Computed values

Compound & Symmetry & Method & Current-weighted MFP at 300 K [nm] & Magnitude of the current spin polarization [%] \\
\hline
Fe2MnSi & Fm-3m & GGA-PBEsol & 1.6 & 0.0 \\